Calculated properties

Gd2(SO4)3 [R-3c]
functional: r2SCAN
saturation magnetisation μ_0M_s: 0.54 T

MnNi14Zn [Amm2]
functional: r2SCAN
saturation magnetisation μ_0M_s: 0.88 T
P(EF): -68 %

Li2AgIrCl8 [P-1]
functional: r2SCAN
saturation magnetisation μ_0M_s: 0.019 T
P(EF): -61 %

Rb2MgVF6 [Fm-3m]
functional: r2SCAN+U
saturation magnetisation μ_0M_s: 0.25 T

La4GeSb2 [I-42d]
functional: r2SCAN+rVV10
saturation magnetisation μ_0M_s: 0.073 T
P(EF): 10 %

Ti5Mn4Au [P4/mmm]
functional: r2SCAN
saturation magnetisation μ_0M_s: 0.18 T
P(EF): -34 %

Ba6IrPd2 [Pnnm]
functional: r2SCAN
saturation magnetisation μ_0M_s: 0.013 T
P(EF): -25 %

Mn3Ga2Cr12Se24 [I-4m2]
functional: r2SCAN
saturation magnetisation μ_0M_s: 0.67 T

Na6AlF12 [R-3]
functional: r2SCAN
saturation magnetisation μ_0M_s: 0.14 T

Ca4NiGa [C2/c]
functional: r2SCAN
saturation magnetisation μ_0M_s: 0.020 T
P(EF): 9 %

MnAuZn6 [P4/mmm]
functional: r2SCAN
saturation magnetisation μ_0M_s: 0.36 T
P(EF): -22 %

Ca5Pd2Si [I4/mcm]
functional: r2SCAN
saturation magnetisation μ_0M_s: 0.030 T
P(EF): 19 %